## RbF2 (I4/mmm)
r2SCAN+rVV10 results
computed Eg (direct): 1.87 eV

## zinc-blende BP (F-43m), at 5 GPa
PBE+D3 results
hole conductivity effective mass (directional harmonic mean): 0.286 m_0